## Ag9Sr3Zn2 (Immm, No. 71)
r²SCAN results
dNN(Ag–Zn): 2.68 Å
shortest Ag–Ag bond length: 2.74 Å
dNN(Sr–Ag): 3.23 Å

## C17H8AgF3N2O3S (P-1, No. 2)
r²SCAN+rVV10 results
dNN(C–H): 1.08 Å
dNN(C–N): 1.15 Å
shortest C–C bond length: 1.21 Å
dNN(C–F): 1.33 Å
dNN(O–S): 1.45 Å
dNN(Ag–N): 2.11 Å

## olivine-type GeMg2S4
r²SCAN results
dNN(Ge–S): 2.19 Å
dNN(Mg–S): 2.56 Å

## Br6CeMgRb (P-31c, No. 163)
r²SCAN+U results
dNN(Mg–Br): 2.70 Å
dNN(Ce–Br): 2.92 Å
dNN(Rb–Br): 3.45 Å

## O8Pa3Yb (Pm-3m, No. 221)
r²SCAN results
dNN(Pa–O): 2.32 Å
dNN(Yb–O): 2.39 Å

## Cs2HAsO4·2H2O (P21/c)
r²SCAN results
dNN(H–O): 0.98 Å
dNN(As–O): 1.68 Å
dNN(Cs–O): 2.98 Å

## C6H18Br4N2Po (Cc)
r²SCAN+rVV10 results
dNN(N–H): 1.03 Å
dNN(H–C): 1.09 Å
dNN(H–Br): 2.30 Å
dNN(Po–Br): 2.80 Å

## Ce2Ge5Ru3 (Ibam, No. 72)
r²SCAN results
dNN(Ru–Ge): 2.45 Å
dNN(Ce–Ge): 3.01 Å

## Y5Zr4 (I4/mmm, No. 139)
r²SCAN results
shortest Zr–Zr bond length: 3.07 Å
shortest Y–Y bond length: 3.31 Å

## Ag2Cl8RbTc (P-1, No. 2)
r²SCAN+rVV10 results
dNN(Tc–Cl): 2.35 Å
dNN(Ag–Cl): 2.50 Å
dNN(Rb–Cl): 3.21 Å

## Ga2PdPtSr (P4/nmm, No. 129)
r²SCAN results
dNN(Pt–Ga): 2.52 Å
dNN(Pd–Ga): 2.53 Å
dNN(Sr–Pd): 3.33 Å

## C16H14O4S (P-1, No. 2)
r²SCAN+rVV10 results
dNN(H–O): 0.98 Å
dNN(C–H): 1.08 Å
dNN(C–O): 1.21 Å
shortest C–C bond length: 1.38 Å
dNN(C–S): 1.71 Å